First-principles data

1. Pd14AgZn (Amm2): r2SCAN average volume of palladium atoms by Bader partitioning 15.3 Å^3, average volume of silver atoms by Bader partitioning 14.9 Å^3, average volume of zinc atoms by Bader partitioning 11.4 Å^3